DFT results

GGA-PBE run on Be3Pb3S2Se4 (P4mm, tetragonal) finished: unit cell volume = 283.9 Å³, number of formula units Z = 1, volume per atom = 23.65 Å³
GGA-PBEsol run on PSbZr2 (P63/mmc, hexagonal) finished: cell volume V = 164.8 Å³, number of formula units Z = 2, volume per atom = 20.60 Å³
PET-OMAD-S (machine-learned potential) run on Cu2PdZn4 (I4/mmm) finished: unit cell volume = 199.0 Å³, number of formula units Z = 2
GFN1-xTB (tight binding) run on B3N2P (Fmm2, orthorhombic) finished: volume of the unit cell = 278.3 Å³, number of atoms in the cell = 24
r²SCAN run on chalcopyrite silver indium telluride finished: volume of the unit cell (16 atoms) = 545.4 Å³, volume per atom = 34.09 Å³
r²SCAN run on Ag2Ba2Pt9Zn6 (R-3m, rhombohedral) finished: conventional cell volume (hexagonal axes) = 1008 Å³, number of atoms in the cell = 57
optB88-vdW run on SnGeP2 (I-42d) finished: unit cell volume = 386.6 Å³, number of formula units Z = 4, volume per atom = 24.16 Å³
r2SCAN+rVV10 run on Na2Ti2Sb2O (I4/mmm) finished: cell volume V = 282.9 Å³, number of atoms in the cell = 14
r2SCAN+U run on Li3Mn4O8 (R-3m, rhombohedral) finished: unit cell volume (hexagonal axes, Z = 3) = 428.4 Å³
r²SCAN run on AlIrRu3Ta3 (I4mm, tetragonal) finished: conventional cell volume = 489.4 Å³, number of formula units Z = 4
DFT-LDA run on Mg3O4Zn (I-42m, tetragonal) finished: conventional cell volume = 183.1 Å³, number of formula units Z = 2, volume per atom = 11.44 Å³
r2SCAN+rVV10 run on Ag33Sr20 (C2/m, monoclinic) finished: volume of the conventional unit cell (106 atoms) = 2838 Å³, volume per atom = 26.77 Å³
r²SCAN run on Ag4KRb3Se4 (I4mm, tetragonal) finished: volume of the conventional unit cell = 667.0 Å³, number of atoms in the cell = 24
r²SCAN run on Ge6NiSc2 (Cmmm, orthorhombic) finished: unit cell volume = 311.4 Å³, number of atoms in the cell = 18, volume per atom = 17.30 Å³
r²SCAN run on AlCoGa4 (I4/mcm, tetragonal) finished: conventional cell volume = 367.7 Å³, number of atoms in the cell = 24
r²SCAN run on Mg2O4Zr (C2/m, monoclinic) finished: volume of the unit cell (14 atoms) = 180.6 Å³
RPBE run on cubic lithium bismuthide (Fm-3m, cubic) finished: unit cell volume (16 atoms) = 315.4 Å³
GFN1-xTB (tight binding) run on diamond cubic silicon (Fd-3m, cubic) finished: conventional cell volume (8 atoms) = 175.9 Å³
r²SCAN run on LuN6Sc5 (P-3m1, trigonal) finished: volume of the unit cell = 140.3 Å³, number of formula units Z = 1, volume per atom = 11.69 Å³
r²SCAN run on K3Na3Cd3Sn2PbS12 (C2) finished: unit-cell volume (48 atoms) = 1295 Å³
r²SCAN run on Co14LiNi6 (P-3m1, trigonal) finished: unit-cell volume (21 atoms) = 225.3 Å³, volume per atom = 10.73 Å³
r²SCAN run on rock-salt PrN (Fm-3m) finished: volume of the conventional unit cell = 141.8 Å³, number of atoms in the cell = 8, volume per atom = 17.73 Å³
r²SCAN run on AsGaIr2Nb2 (P-4m2, tetragonal) finished: conventional cell volume (6 atoms) = 107.6 Å³, volume per atom = 17.94 Å³
GGA-PBEsol run on CN3Ti4 (Cmmm, orthorhombic) finished: cell volume = 151.2 Å³, number of formula units Z = 2
HSE run on TiSe (titanium monoselenide) (P-6m2, hexagonal) finished: unit cell volume = 33.36 Å³, number of atoms in the cell = 2, volume per atom = 16.68 Å³
vdW-DF3-opt1 run on CaCd3O4 (Pm-3m, cubic) finished: cell volume V (8 atoms) = 104.8 Å³, volume per atom = 13.09 Å³
r²SCAN run on F12Hg3Na2 (C2/m, monoclinic) finished: unit cell volume = 518.5 Å³, number of atoms in the cell = 34
r²SCAN run on Hg3KPd2 (Cmcm, orthorhombic) finished: unit cell volume = 585.1 Å³, number of atoms in the cell = 24
PBE0 run on LiBF4 (lithium tetrafluoroborate) (I-4, tetragonal) finished: cell volume V = 192.0 Å³, number of atoms in the cell = 12, volume per atom = 16.00 Å³
r²SCAN run on Pt3Rh2 (R-3m, rhombohedral) finished: unit-cell volume (hexagonal axes, Z = 3) = 221.0 Å³, volume per atom = 14.74 Å³
SevenNet-0 (machine-learned potential) run on tau-boride B6Co21Zr2 finished: volume of the unit cell = 1186 Å³, number of atoms in the cell = 116
r2SCAN+rVV10 run on Br6Na2TlY (R3, rhombohedral) finished: cell volume V (hexagonal axes) = 968.1 Å³, number of atoms in the cell = 30